Simulation summary

## HgPbSe<sub>2</sub> in Pmc2<sub>1</sub>
PET-OMat-S (machine-learned potential) results
remark: without LO-TO splitting
top zone-centre optical mode: 167 1/cm

## Ba<sub>3</sub>AlSb<sub>3</sub> in Cmce
r2SCAN+rVV10 results
remark: without LO-TO splitting
top zone-centre optical mode: 293 1/cm